{"formula": "PbPtS₄", "sg": "P3̄m1, no. 164", "xc": "r2SCAN+rVV10", "remark": "doubtful: it relaxed to a cell whose proportions differ from the given one's by over 8%", "unit cell volume [Å³]": 127.5, "number of atoms in the cell": 6, "volume per atom [Å³]": 21.25}
{"formula": "TiGe₃Si₂N₈", "sg": "Pm, no. 6", "xc": "PET-MAD-S 1.6 (machine-learned potential)", "unit cell volume [Å³]": 166.5, "number of atoms in the cell": 14}
{"formula": "CaAlAsO", "sg": "P6₃mc, no. 186", "xc": "GGA-PBEsol", "unit cell volume [Å³]": 146.9, "number of formula units Z": 2, "volume per atom [Å³]": 18.37}
{"formula": "diamond (C)", "xc": "r²SCAN", "unit cell volume [Å³]": 45.00, "number of atoms in the cell": 8}
{"formula": "ordered K₀.₅Na₀.₅Mg₀.₅Cd₀.₅Bi", "sg": "Pmm2, no. 25", "xc": "HSE", "unit cell volume (6 atoms) [Å³]": 191.4}
{"formula": "TiSe", "sg": "P6₃/mmc, no. 194", "xc": "PBEsol+D3(BJ)", "unit cell volume [Å³]": 63.15, "number of atoms in the cell": 4, "volume per atom [Å³]": 15.79}
{"formula": "ordered PbHf₀.₅Zr₀.₅O₃", "sg": "P4/mmm, no. 123", "xc": "GGA-PBEsol", "unit cell volume (10 atoms) [Å³]": 140.4}
{"formula": "Ba₃ZnO₄", "sg": "Amm2, no. 38", "xc": "r²SCAN", "unit cell volume [Å³]": 349.7, "number of formula units Z": 2}
{"formula": "Sc₃Os₂Au", "sg": "P4/mmm, no. 123", "xc": "r²SCAN", "unit cell volume (Z = 1) [Å³]": 103.8, "volume per atom [Å³]": 17.30}
{"formula": "Rh₃Ir", "sg": "Pnnm, no. 58", "xc": "GGA-PBE", "unit cell volume [Å³]": 113.4, "number of atoms in the cell": 8, "volume per atom [Å³]": 14.17}
{"formula": "DyAuSn", "sg": "P6₃mc, no. 186", "xc": "r²SCAN", "unit cell volume [Å³]": 140.2, "number of atoms in the cell": 6}
{"formula": "K₂AcSbTe₄", "sg": "P2/m, no. 10", "xc": "PET-OMat-S (machine-learned potential)", "unit cell volume [Å³]": 317.0, "number of atoms in the cell": 8}